First-principles data

Q: What does DSH give for Ag6TaNbTe8 (space group P-4m2, tetragonal)?
A: The computed widest gap near the Fermi level is 2.095 eV and the computed gap between filled and empty levels is 2.095 eV.

Q: What does DD-r2SCANH give for a neutral Ra-site vacancy (V(Ra)) in RaAg2SnSe4 (space group I222, orthorhombic) (32 atoms/cell)?
A: The computed widest gap near the Fermi level is 1.098 eV.

Task: estimate the DFT-r2SCAN result for an O atom occupying a P lattice site (O(P)) (site 4 of 7) in In4Al3P7 (space group R3m, rhombohedral) (1 of 21 replaced) (remark: doubtful).
Answer: computed widest gap near the Fermi level 0.284 eV

Q: What does EV93 give for KNa4I5 (space group Immm)?
A: The computed widest gap near the Fermi level is 4.394 eV and the computed gap between filled and empty levels is 4.394 eV.